Within r2SCAN meta-GGA, MgRhIrSi [F-43m, #216] is found to have a volume of 13.3 Å³ per atom.
Within rev-vdW-DF2, Sb<sub>3</sub>SiSe<sub>6</sub> [R3, #146] is found to have a volume of 28.6 Å³ per atom.